We ran band alignment (HSE06, as a correction to r2SCAN+rVV10) on the (010) surface of NaTbCdTe3 (Cmcm, No. 63) and found that its margin for making hydrogen at pH 7 by HSE06 is 1.48 eV, its margin for making oxygen at pH 7 by HSE06 is -0.65 eV and its limiting margin for splitting neutral water by HSE06 at the most stable face is -0.65 eV.

When the (010) surface of CsDyHgTe3 (Cmcm, No. 63) is calculated with band alignment (HSE06, as a correction to r2SCAN+rVV10), the margin for making hydrogen at pH 7 by HSE06 is 2.70 eV, the margin for making oxygen at pH 7 by HSE06 is -2.24 eV and the limiting margin for splitting neutral water by HSE06 at the most stable face is -2.24 eV.